First-principles data

| Formula | Symmetry | Functional | Electronic band gap at the r2SCAN level without SOC [eV] |
|---|---|---|---|
| KTl2BiBr6 | R3 | r2SCAN | 3.50 |
| RbCuCl2 | R-3m | r2SCAN | 3.44 |